## Cr5SiB2 (space group I4/mcm)
r2SCAN results
shear modulus: 160 GPa
Young's modulus: 363 GPa

## Heusler Ru2TaAl (space group Fm-3m)
r2SCAN results
shear modulus: 150 GPa
Young's modulus: 378 GPa

## Bi2TeS2 (space group Pnma)
r2SCAN+D4 results
shear modulus: 14 GPa
Young's modulus: 37 GPa

## PbAs2O6 (space group C2/c)
r2SCAN results
shear modulus: 17 GPa
Young's modulus: 45 GPa

## Ba2SrWO6 (space group Fm-3m)
r2SCAN results
shear modulus: 45.8 GPa
Young's modulus: 121 GPa
Poisson ratio: 0.33
density: 6.68 g/cm³
hydrostatic bulk modulus: 116 GPa
universal anisotropy index: 2.3

## SrFe2AsP (space group I4mm)
r2SCAN results
shear modulus: 38.3 GPa
Young's modulus: 95.6 GPa
Poisson ratio: 0.25
density: 5.37 g/cm³
hydrostatic bulk modulus: 62.2 GPa
universal anisotropy index: 0.44

## BiSnSbO6 (space group P312)
r2SCAN results
shear modulus: 65.8 GPa
Young's modulus: 172 GPa
Poisson ratio: 0.30
density: 7.34 g/cm³
hydrostatic bulk modulus: 138 GPa
universal anisotropy index: 0.61

## Ba2SrAg2 (space group P4/mbm)
r2SCAN results
shear modulus: 10.0 GPa
Young's modulus: 25.8 GPa
Poisson ratio: 0.29
density: 4.98 g/cm³
hydrostatic bulk modulus: 20.7 GPa
universal anisotropy index: 0.47

## Ti2WSi6 (space group C222)
r2SCAN results
shear modulus: 151 GPa
Young's modulus: 353 GPa
Poisson ratio: 0.17
density: 6.04 g/cm³
hydrostatic bulk modulus: 177 GPa
universal anisotropy index: 0.11

## Ti7WN8 (space group Fm-3m)
r2SCAN results
shear modulus: 190 GPa
Young's modulus: 473 GPa
Poisson ratio: 0.25
density: 6.86 g/cm³
hydrostatic bulk modulus: 309 GPa
universal anisotropy index: 0.26

## Ca2Cu3GaAl4 (space group P-4m2)
r2SCAN results
shear modulus: 29.9 GPa
Young's modulus: 79.3 GPa
Poisson ratio: 0.33
density: 4.09 g/cm³
hydrostatic bulk modulus: 75.6 GPa
universal anisotropy index: 0.58

## Zr4Zn2N (space group Fd-3m)
r2SCAN results
shear modulus: 55.7 GPa
Young's modulus: 147 GPa
Poisson ratio: 0.32
density: 7.03 g/cm³
hydrostatic bulk modulus: 136 GPa
universal anisotropy index: 0.13

## sodium tetrafluoroberyllate (space group P21/c)
r2SCAN results
shear modulus: 19.2 GPa
Young's modulus: 49.9 GPa
Poisson ratio: 0.30
density: 2.57 g/cm³
hydrostatic bulk modulus: 41.5 GPa
universal anisotropy index: 0.45
experiment: density 2.477 g/cm³ (γ', monoclinic, 293 K, pycnometry)

## PS2 (space group C2)
r2SCAN+rVV10 results
shear modulus: 7.5 GPa
Young's modulus: 20.1 GPa
Poisson ratio: 0.33
density: 2.29 g/cm³
hydrostatic bulk modulus: 14.4 GPa
universal anisotropy index: 14

## Sc2IrZn (space group Fm-3m)
r2SCAN results
shear modulus: 50.3 GPa
Young's modulus: 133 GPa
Poisson ratio: 0.33
density: 8.33 g/cm³
hydrostatic bulk modulus: 128 GPa
universal anisotropy index: 0.41

## ScIrSeS2 (space group Pnma)
r2SCAN results
shear modulus: 64 GPa
Young's modulus: 161 GPa